At the r²SCAN+U level, (H3O)K2UO2(C2O4)2(HSeO3)·H2O (space group P-1) shows a 1s-projected electron count per H site in the occupied bands of 0.4, a band center ε_1s − E_VBM of occupied H states of -7.46 eV, a 2p-projected electron count per C site in the occupied bands of 1.9, a band center ε_2p − E_VBM of occupied C states of -6.17 eV, a 2p-projected electron count per O site in the occupied bands of 4.7 and a band center ε_2p − E_VBM of occupied O states of -3.09 eV.

At the r2SCAN level, Cr1 Mn1 Ru1 (space group Imma) shows a 3d-projected electron count per Cr site in the occupied bands of 5.1, a chromium 3d band centre (filled states only, Fermi level at zero) of -2.62 eV, a 3d-projected electron count per Mn site in the occupied bands of 5.8, a manganese 3d band centre (filled states only, Fermi level at zero) of -2.65 eV, a 4d-projected electron count per Ru site in the occupied bands of 7.3 and a ruthenium 4d band centre (filled states only, Fermi level at zero) of -2.82 eV.

At the r2SCAN level, Co1 Ga1 Rh1 Zr1 (space group F-43m) shows a 4s-projected electron count per Ga site in the occupied bands of 1.2, a gallium 4s band centre (filled states only, Fermi level at zero) of -7.36 eV, a 4p-projected electron count per Ga site in the occupied bands of 2.5 and a gallium 4p band centre (filled states only, Fermi level at zero) of -3.34 eV.

According to r2SCAN, Cu1 Ta2 W1 (space group P4/mmm) has a 5d-projected electron count per Ta site in the occupied bands of 4.0, a tantalum 5d band centre (filled states only, Fermi level at zero) of -2.42 eV, a 5d-projected electron count per W site in the occupied bands of 5.1, a tungsten 5d band centre (filled states only, Fermi level at zero) of -2.36 eV, a 3d-projected electron count per Cu site in the occupied bands of 9.6 and a copper 3d band centre (filled states only, Fermi level at zero) of -3.46 eV.

At the r2SCAN level, Al4 Ge1 S7 (space group Pmn21) shows a 3p-projected electron count per Al site in the occupied bands of 1.6, a 4s-projected electron count per Ge site in the occupied bands of 1.8, a band center ε_4s − E_VBM of occupied Ge states of -6.05 eV, a 4p-projected electron count per Ge site in the occupied bands of 1.7, a 3p-projected electron count per S site in the occupied bands of 4.7 and a band center ε_3p − E_VBM of occupied S states of -2.34 eV.

According to r²SCAN+rVV10, NH4In(C2O4)2·2H2O (space group P6222) has a 5p-projected electron count per In site in the occupied bands of 0.8, a band center ε_5p − E_VBM of occupied In states of -5.42 eV, a 2p-projected electron count per C site in the occupied bands of 1.9, a band center ε_2p − E_VBM of occupied C states of -6.10 eV, a 2p-projected electron count per O site in the occupied bands of 4.7 and a band center ε_2p − E_VBM of occupied O states of -2.99 eV.

According to r²SCAN+rVV10, Cs1 Nd1 S2 (space group R-3m) has a 5p-projected electron count per Cs site in the occupied bands of 6.0, a band center ε_5p − E_VBM of occupied Cs states of -7.77 eV, a 5d-projected electron count per Nd site in the occupied bands of 1.8, a 3p-projected electron count per S site in the occupied bands of 4.9 and a band center ε_3p − E_VBM of occupied S states of -1.18 eV.

According to r²SCAN+rVV10, Ba2MgAu (space group R3m) has a 5p-projected electron count per Ba site in the occupied bands of 6.0, a barium 5p band centre (filled states only, Fermi level at zero) of -14.50 eV, a 5d-projected electron count per Au site in the occupied bands of 9.8 and a gold 5d band centre (filled states only, Fermi level at zero) of -4.79 eV.

At the r2SCAN level, Ba2 Ge1 Si1 (space group Amm2) shows a 3p-projected electron count per Si site in the occupied bands of 3.6 and a silicon 3p band centre (filled states only, Fermi level at zero) of -2.12 eV.

According to r2SCAN, Pt1 Rh3 (space group C2/m) has a 4d-projected electron count per Rh site in the occupied bands of 8.1, a rhodium 4d band centre (filled states only, Fermi level at zero) of -3.02 eV, a 5d-projected electron count per Pt site in the occupied bands of 8.8 and a platinum 5d band centre (filled states only, Fermi level at zero) of -4.02 eV.

At the r2SCAN level, B1 Ge1 Rh3 (space group P4/mbm) shows a 4d-projected electron count per Rh site in the occupied bands of 8.3, a rhodium 4d band centre (filled states only, Fermi level at zero) of -2.97 eV, a 4s-projected electron count per Ge site in the occupied bands of 1.4, a germanium 4s band centre (filled states only, Fermi level at zero) of -9.73 eV, a 4p-projected electron count per Ge site in the occupied bands of 2.5 and a germanium 4p band centre (filled states only, Fermi level at zero) of -4.43 eV.

According to r2SCAN, Ga2 In1 S6 Y1 (space group C2/c) has a 4d-projected electron count per Y site in the occupied bands of 1.6, a 5s-projected electron count per In site in the occupied bands of 0.9, a band center ε_5s − E_VBM of occupied In states of -6.14 eV, a 5p-projected electron count per In site in the occupied bands of 1.5, a 4s-projected electron count per Ga site in the occupied bands of 0.9 and a band center ε_4s − E_VBM of occupied Ga states of -7.71 eV.

At the r²SCAN+rVV10 level, Cu2 Ge1 Hg1 Se2 Te2 (space group Fmm2) shows a 3d-projected electron count per Cu site in the occupied bands of 9.8, a copper 3d band centre (filled states only, Fermi level at zero) of -2.30 eV, a 5d-projected electron count per Hg site in the occupied bands of 10, a mercury 5d band centre (filled states only, Fermi level at zero) of -7.37 eV, a 4s-projected electron count per Ge site in the occupied bands of 1.4 and a germanium 4s band centre (filled states only, Fermi level at zero) of -9.84 eV.

According to r2SCAN, As3 H2 Li1 O9 (space group P21/c) has a 2p-projected electron count per O site in the occupied bands of 4.9 and a band center ε_2p − E_VBM of occupied O states of -2.37 eV.

At the r²SCAN+U level, BaVO(H2PO4)(PO4)·H2O (space group P21/c) shows a 3p-projected electron count per P site in the occupied bands of 1.1, a band center ε_3p − E_VBM of occupied P states of -6.56 eV, a 2p-projected electron count per O site in the occupied bands of 5.0 and a band center ε_2p − E_VBM of occupied O states of -4.28 eV.

At the r2SCAN level, Ca1 Pb1 Sr1 (space group Pnma) shows a 6s-projected electron count per Pb site in the occupied bands of 1.8, a band center ε_6s − E_VBM of occupied Pb states of -8.00 eV, a 6p-projected electron count per Pb site in the occupied bands of 4.5 and a band center ε_6p − E_VBM of occupied Pb states of -1.09 eV.

According to r2SCAN, Ge1 Ni2 Sb1 Ti2 (space group I-42d) has a 3d-projected electron count per Ti site in the occupied bands of 2.9, a titanium 3d band centre (filled states only, Fermi level at zero) of -2.83 eV, a 3d-projected electron count per Ni site in the occupied bands of 8.8, a nickel 3d band centre (filled states only, Fermi level at zero) of -3.34 eV, a 4s-projected electron count per Ge site in the occupied bands of 1.5 and a germanium 4s band centre (filled states only, Fermi level at zero) of -9.88 eV.

According to r²SCAN+U, Mg2 Ni1 O3 (space group C2/m) has a 3d-projected electron count per Ni site in the occupied bands of 8.2, a band center ε_3d − E_VBM of occupied Ni states of -2.52 eV, a 2p-projected electron count per O site in the occupied bands of 5.4 and a band center ε_2p − E_VBM of occupied O states of -2.59 eV.

According to r2SCAN, Ag1 Ga1 O4 Zn2 (space group I-42m) has a 4d-projected electron count per Ag site in the occupied bands of 9.9, a band center ε_4d − E_VBM of occupied Ag states of -1.72 eV, a 3d-projected electron count per Zn site in the occupied bands of 9.9, a band center ε_3d − E_VBM of occupied Zn states of -5.12 eV, a 4s-projected electron count per Ga site in the occupied bands of 0.5 and a band center ε_4s − E_VBM of occupied Ga states of -6.40 eV.

According to r2SCAN, B1 Ge2 Ru3 Sc3 (space group P-62m) has a 3d-projected electron count per Sc site in the occupied bands of 1.9, a scandium 3d band centre (filled states only, Fermi level at zero) of -2.17 eV, a 4d-projected electron count per Ru site in the occupied bands of 7.3, a ruthenium 4d band centre (filled states only, Fermi level at zero) of -2.23 eV, a 4s-projected electron count per Ge site in the occupied bands of 1.4 and a germanium 4s band centre (filled states only, Fermi level at zero) of -8.96 eV.

At the r²SCAN+U level, In3MoO7 (space group P21) shows a 5s-projected electron count per In site in the occupied bands of 0.6, a band center ε_5s − E_VBM of occupied In states of -5.54 eV, a 5p-projected electron count per In site in the occupied bands of 0.7, a band center ε_5p − E_VBM of occupied In states of -3.97 eV, a 4d-projected electron count per Mo site in the occupied bands of 3.4 and a band center ε_4d − E_VBM of occupied Mo states of -4.49 eV.

According to r²SCAN+rVV10, KBN2H6 (space group P21) has a 1s-projected electron count per H site in the occupied bands of 0.7 and a band center ε_1s − E_VBM of occupied H states of -4.35 eV.

According to r2SCAN, HfZrCu (space group Cmcm) has a 5d-projected electron count per Hf site in the occupied bands of 3.1, a hafnium 5d band centre (filled states only, Fermi level at zero) of -1.79 eV, a 4d-projected electron count per Zr site in the occupied bands of 3.2, a zirconium 4d band centre (filled states only, Fermi level at zero) of -1.80 eV, a 3d-projected electron count per Cu site in the occupied bands of 9.7 and a copper 3d band centre (filled states only, Fermi level at zero) of -3.52 eV.

At the r²SCAN+rVV10 level, C14H19N3O3 (space group P-1) shows a 2p-projected electron count per C site in the occupied bands of 2.7, a band center ε_2p − E_VBM of occupied C states of -4.58 eV, a 1s-projected electron count per H site in the occupied bands of 0.7, a band center ε_1s − E_VBM of occupied H states of -4.85 eV, a 2p-projected electron count per O site in the occupied bands of 4.7 and a band center ε_2p − E_VBM of occupied O states of -3.45 eV.